Calculated properties

compound & space group & theory & average distance from Al to its 9 nearest neighbors [Å] \\
\hline
Al₃GaLuTi₂ & Fmm2 & DFT (r2SCAN) & 2.799 \\